Computed values

Sr2Ge (Fm-3m)
functional: HSE06 hybrid DFT
theoretical bandgap energy: 0.78 eV

AgCuF6 (P312), +3.6% shear strain between [1-100] and [0001]
functional: PBEsol+DMFT
theoretical bandgap energy: 0.00 eV